Simulation summary

We ran r2SCAN shifted to the HSE06 gap + spin-orbit coupling on trigonal WMoTe$_2$Se$_2$ in P3m1, trigonal and found that its n$_o$(589 nm) is 4.98 and its n (E ∥ c, λ = 589 nm) is 3.71.

When tetragonal Tl$_2$TeBr$_6$ in P4/mnc, tetragonal is calculated with r2SCAN+rVV10 shifted to the HSE06 gap, the n$_o$(589 nm) is 2.68 and the n (E ∥ c, λ = 589 nm) is 2.69.

When trigonal K$_2$TcF$_6$ in P$\bar{3}$m1, trigonal is calculated with r2SCAN shifted to the HSE06 gap, the n$_o$(589 nm) is 1.56 and the n (E ∥ c, λ = 589 nm) is 1.54.

We ran r2SCAN+rVV10 shifted to the HSE06 gap on Cd2Cl3F in C2/m and found that its RI at 589 nm (almost normal to the bc plane) is 1.75, its n (λ = 589 nm, E at 8° to c) is 1.77 and its RI at 589 nm (along b) is 1.78.